Simulation summary

At the r2SCAN level, CaAl4S7 (Pmn21) shows a calculated least direct gap of 4.00 eV. At the r2SCAN level, Mg2Pt4Al3 (Cmce) shows an energy of formation of -1.0 eV per atom. At the r2SCAN level, HfZr2Ni2Rh2As4 (Pm, monoclinic) shows a plasma frequency of 2.02 eV, a rms Fermi velocity of 1.90 ×10⁵ m/s, a resistivity times mean free path of 25.1 ×10⁻¹⁶ Ω m², a lowest plasma frequency of 1.39 eV, a highest plasma frequency of 2.45 eV and a resistivity times mean free path along best axis of 18.5 ×10⁻¹⁶ Ω m². At the HSE06+SOC level, electron transport in BaBiAlS4 (P2_1/m, monoclinic) shows a highest power factor over relaxation time (300 K) of 14 ×10¹⁰ W/(m K² s) and a highest power factor over relaxation time (600 K) of 16 ×10¹⁰ W/(m K² s). At the SCAN+rVV10 level, PbCl4 (I-42m, tetragonal) shows an energy of formation of -0.8 eV per atom. According to r2SCAN, Tl2TaF7 (C2/c, monoclinic) has an energy of formation of -3.0 eV per atom. According to r2SCAN+rVV10, cubic SnF3 (100) covered by tetragonal MoB (001) has a shortest distance across of 2.22 Å and an interface dipole of -0.255 eV. According to HSE06, Ac2ZnFeO6 (C2/m, monoclinic) has a calculated band gap of 0.0 eV. According to r2SCAN, Rh2TiGe (I4/mmm, tetragonal) has a density of 9.62 g/cm³, an energy above competing phases of -25 meV/atom, a cohesive energy of 5.69 eV/atom and a states at Fermi level of 0.28 per eV per atom. According to MACE-MPA-0 (machine-learned potential), La2CoNiO6 (R-3) has a volume of 12 Å³ per atom. At the r2SCAN+rVV10 level, melt-quenched amorphous 48.1Al2O3–19.3SiO2–17.8HfO2–14.8SrO (mol%) (remark: a learned potential made the glass) shows a Cahill-Pohl minimum thermal conductivity at 300 K of 1.1 W/(m K), a Cahill-Pohl minimum thermal conductivity at high temperature of 1.4 W/(m K), a longitudinal speed of sound of 6.24 km/s and a transverse speed of sound of 3.39 km/s. At the HSE06 level, MoNi5Si6 (P4mm, tetragonal) shows a volume of 12 Å³ per atom. According to r2SCAN, a LaPdAl2(100) slab (Cmcm, orthorhombic) (LaPdAl2-terminated, with LaPdAl2 beneath) has an outer atoms move out from slab middle (La) of -0.12 Å, an outer atoms move out from slab middle (Pd) of -0.07 Å and an outer atoms move out from slab middle (Al) of 0.03 Å. At the r2SCAN+U level, FrBa2Cr2F11 (I4/mmm, tetragonal) shows a field gradient Vzz (Cr) of 1.23 ×10²¹ V/m², a field gradient's asymmetry (Cr) of 0.00, a quadrupole coupling size (Cr) of 4.46 MHz and a highest NQR line (Cr) of 2.23 MHz. At the r2SCAN+U level, V(PO4)F (C2/c) shows a magnetisation of 0.14 T. At the r2SCAN+U level, Co2P3O10 (P-1) shows a distance to the next valence band of its spin of 0.16 eV. At the r2SCAN level, Pb4Zr3TiO12 (Cm, monoclinic) shows a calculated non-polar reference's band gap of 2.56 eV. At the r2SCAN level, FePd3Al4 (P4/mmm, tetragonal) shows a density of states within about 0.2 eV of the Fermi level of 0.319 states/eV per atom. At the r2SCAN level, Ba2Pd6BP (R-3m) (remark: metallic, and in good metals electrons carry most of the heat) shows a bulk over shear modulus of 4.72, a longitudinal sound speed of 3.97 km/s, a transverse sound speed of 1.61 km/s, a mean sound speed of 1.83 km/s, a Debye temperature of 204 K and a minimum lattice thermal conductivity of 0.56 W/(m K). At the r2SCAN level, Dy3Fe2Si3 (Cmcm) shows a volume of 19 Å³ per atom. At the PBEsol level, Rb3TlCl4 (I4/mmm, tetragonal) shows an elastic Debye temperature of 154.5 K. According to HSE06+SOC, orthorhombic antiperovskite Ca3GeO (Pnma, orthorhombic) has a undoped conductivity over relaxation time (c, 300 K) of 4.3e-06 ×10¹⁸ per Ω m s, a undoped conductivity over relaxation time (c, 600 K) of 0.0075 ×10¹⁸ per Ω m s and a undoped conductivity over relaxation time (c, 900 K) of 0.12 ×10¹⁸ per Ω m s. According to r2SCAN, La2ZnTi3O10 (I-4m2, tetragonal) has a mean longitudinal polar phonon of 71 meV. According to HSE06, CuTi3V2(PO4)6 (P1, triclinic) has a calculated least direct gap of 1.65 eV. At the r2SCAN level, CaZnOS (P6_3mc, hexagonal) shows a static permittivity of 10. According to HSE06+BSE, AlB4N5 (Imm2) (at 6 GPa) has a refractive index at 589 nm with excitons of 2.150. At the r2SCAN+rVV10 level, C12H15F3N4O2Sn (P-1, triclinic) shows an electrons per atom (filled shells, Sn 5s) of 0.6, a band centre from the valence band top (filled shells, Sn 5s) of -7.73 eV, an electrons per atom (filled shells, Sn 5p) of 0.9, a band centre from the valence band top (filled shells, Sn 5p) of -5.06 eV, an electrons per atom (filled shells, C 2p) of 2.8 and a band centre from the valence band top (filled shells, C 2p) of -4.54 eV. At the PBEsol level, Cr8Ir (I4/mmm) (-1.5% uniaxial strain along [001]) shows a density of states within about 0.2 eV of the Fermi level of 1.027 states/eV per atom, an energy relative to the unstrained cell of 3.494 meV/atom and a uniaxial stress, positive in tension of -6.572 GPa. At the r2SCAN level, Pd4Te (P-42_1c, tetragonal) shows a mean interband ε2 from 800 to 2500 nm of 42. At the r2SCAN level, BaNiCrS3 (Cmcm, orthorhombic) shows a magnetisation of 0.19 T and a spin polarisation at Fermi level of 100 %. At the r2SCAN level, HgAl2GeAs4 (I-42m, tetragonal) shows a density of 5.43 g/cm³, an energy above competing phases of 35 meV/atom and a cohesive energy of 3.18 eV/atom. According to r2SCAN+rVV10, Sn2Cd3Se2Te3 (R3m, rhombohedral) (keeping the Sn2Ge3Se2Te3 lattice) has a density of states within about 0.2 eV of the Fermi level of 0.135 states/eV per atom.